PET-MAD-S 1.6 (machine-learned potential) run on Sr2MgGe2O7 [P-421m] finished: volume of the conventional unit cell (24 atoms) = 354.9 Å³
r2SCAN run on Co3InSn5 [P6/mmm] finished: volume of the conventional unit cell (9 atoms) = 185.2 Å³
PBE run on TaVRu2 [Fm-3m] finished: unit cell volume (Z = 4) = 238.9 Å³
PBEsol run on Ca2Pd2Ga [C2/c] finished: unit-cell volume (20 atoms) = 416.5 Å³
MEAM (force field) run on TiN (titanium nitride) finished: unit cell volume = 76.17 Å³, number of formula units Z = 4
r2SCAN+D3(BJ) run on Ti [Im-3m] finished: volume of the conventional unit cell (2 atoms) = 33.53 Å³
rigid-ion Morse (force field) run on ZrSnO4 [P212121] finished: cell volume (Z = 4) = 268.8 Å³, volume per atom = 11.20 Å³
PET-OMAD-S (machine-learned potential) run on Zn2ScPd3 [P4/mmm] finished: conventional cell volume (Z = 1) = 89.53 Å³